First-principles data

Q: What does r2SCAN+U give for FeNi₂BiO₆ (R3, rhombohedral)?
A: The bulk modulus B is 180 GPa.

Task: estimate the r2SCAN+U result for Sn₁₃Ni₄Y₃ (Pm3̄n, cubic).
Answer: bulk modulus B 81 GPa

When InAgS2 (chalcopyrite, I-42d) is measured, the bulk modulus is 54.1 GPa.
Task: estimate the r²SCAN result for InAgS₂ (Fd3̄m, cubic).
Answer: bulk modulus B 79 GPa

Task: estimate the GGA-PBEsol result for NbMo₂TiC₄ (Pmm2, orthorhombic).
Answer: bulk modulus B 328 GPa

Q: What does r²SCAN give for Ru₆NiV₅ (Immm, orthorhombic)?
A: The bulk modulus B is 253 GPa.

Task: estimate the r²SCAN result for PdIrMg₂ (P4/mmm, tetragonal).
Answer: bulk modulus B 128 GPa

Task: estimate the MACE-MPA-0 (machine-learned potential) result for Mg3CdPbSeTe4 (Cm).
Answer: bulk modulus B 30 GPa

Q: What does r²SCAN give for SnCr₆Ti₆Ge₅ (P2₁/m, monoclinic)?
A: The bulk modulus B is 111 GPa.